First-principles data

- NiMoB2 [Amm2]: DFT (r2SCAN) energy above competing phases 98 meV/atom, states at Fermi level 0.44 per eV per atom